Calculated properties

crystal & symmetry & theory & result \\
\hline
OsInGa & Fdd2 & r²SCAN+rVV10 & unit cell volume 387.6 Å³; number of atoms in the cell 24 \\
MgCdS₂ & R3m & PBEsol+D3(BJ) & unit cell volume (hexagonal axes) 279.5 Å³; number of atoms in the cell 12 \\